Calculated properties

PET-OMat-S (machine-learned potential) run on Ag3 Sc3 Se8 V1 (space group R-3m, No. 166) finished: unit cell volume (hexagonal axes) = 1040 Å³, number of atoms in the cell = 45
r2SCAN+D4+SOC run on As1 Br1 Zn2 (space group R3m, No. 160) finished: unit-cell volume (hexagonal axes, Z = 3) = 300.2 Å³
rSCAN run on Mg1 Rh2 Si1 (space group P4/mmm, No. 123) finished: unit cell volume = 55.02 Å³, number of formula units Z = 1
PBE run on Pt4SiGe3 (space group Pm) finished: volume of the unit cell (8 atoms) = 147.0 Å³
LDA run on Al1 As1 Ga2 Sb2 (space group P3m1, No. 156) finished: unit cell volume = 156.7 Å³, number of atoms in the cell = 6
PBEsol run on Hf2NbB4 (space group Immm) finished: unit cell volume (Z = 2) = 154.4 Å³
PBE run on Ge1 Mn6 Sn1 (space group P4/mmm, No. 123) (remark: not the ground state) finished: cell volume = 106.0 Å³, number of formula units Z = 1, volume per atom = 13.25 Å³
SevenNet-l3i5 (machine-learned potential) run on Cu2 Ge1 Mg1 S2 Te2 (space group Fmm2, No. 42) finished: volume of the unit cell = 771.2 Å³, number of formula units Z = 4, volume per atom = 24.10 Å³
r2SCAN+rVV10 run on Ti5Co4Cu (space group P4/mmm) finished: cell volume V (10 atoms) = 134.2 Å³
r2SCAN+rVV10 run on As1 Na1 Se2 (space group Cc, No. 9) finished: conventional cell volume = 411.7 Å³, number of atoms in the cell = 16
r2SCAN run on Al1 Mg1 Si3 Sr1 (space group P3m1, No. 156) finished: unit cell volume = 120.5 Å³, number of atoms in the cell = 6
r2SCAN+rVV10 run on At3 O4 P1 (space group Cccm, No. 66) finished: unit cell volume = 888.0 Å³, number of atoms in the cell = 32, volume per atom = 27.75 Å³
r2SCAN run on Cl5 Cs1 K1 Ni1 (space group Imm2, No. 44) finished: volume of the unit cell (Z = 2) = 488.4 Å³, volume per atom = 30.53 Å³
PBEsol run on Ag5 Hf1 Sn2 (space group Pmm2, No. 25) finished: cell volume V (Z = 1) = 149.6 Å³
r2SCAN run on C2 Cu1 S1 Sc4 (space group P-6m2, No. 187) finished: volume of the conventional unit cell = 124.6 Å³, number of atoms in the cell = 8
OFR2 run on Mo8 Nb1 (space group I4/mmm, No. 139) finished: unit cell volume = 282.0 Å³, number of atoms in the cell = 18